crystal & space group & functional & result \\
\hline
Cu6GeWS8 & P63mc & r2SCAN meta-GGA & volume of the unit cell 604.5 Å³; number of atoms in the cell 32; volume per atom 18.89 Å³ \\
Li2PdO2 & Immm & r²SCAN+rVV10 & volume of the unit cell 102.3 Å³; number of formula units Z 2 \\
Ga2Ge & P2/m & r2SCAN meta-GGA & volume of the unit cell (24 atoms) 499.0 Å³ \\
SrMnP2 & Cmme & r2SCAN meta-GGA & volume of the unit cell 349.6 Å³; number of atoms in the cell 16 \\
Al3Ga5N4Sb4 & R3m & DFT (PBEsol) & volume of the unit cell (hexagonal axes) 833.4 Å³; number of formula units Z 3 \\
CdCu2SeSiTe3 & Cm & DFT (PBEsol) & volume of the unit cell (Z = 2) 413.7 Å³ \\
AlInN3Sc & P3m1 & r2SCAN meta-GGA & volume of the unit cell (Z = 1) 64.83 Å³ \\
BaPdPtSb2 & I4/mmm & r2SCAN meta-GGA & volume of the unit cell (20 atoms) 494.0 Å³; volume per atom 24.70 Å³ \\
C2HfO5 & Pnma & r²SCAN+rVV10 & volume of the unit cell 316.2 Å³; number of atoms in the cell 32; volume per atom 9.880 Å³ \\
Ag7Cd & Fmmm & rMS-RPBEl & volume of the unit cell (Z = 4) 563.2 Å³; volume per atom 17.60 Å³ \\
GeLi2S3 & Fdd2 & r2SCAN meta-GGA & volume of the unit cell (Z = 16) 1945 Å³ \\
PdSe & P42/mbc & HSE06+D3 & volume of the unit cell (48 atoms) 915.4 Å³ \\
Zr2AlC MAX phase & P63/mmc & DFT (PBEsol) & volume of the unit cell (8 atoms) 136.2 Å³; volume per atom 17.03 Å³ \\
AgEuMg2Si & I4mm & r2SCAN meta-GGA & volume of the unit cell 225.3 Å³; number of formula units Z 2; volume per atom 22.53 Å³ \\
TiMoN & C2 & SevenNet-l3i5 (machine-learned potential) & volume of the unit cell 291.5 Å³; number of formula units Z 8 \\
LaSnO2Br & I4mm & r2SCAN meta-GGA & volume of the unit cell (Z = 2) 210.7 Å³ \\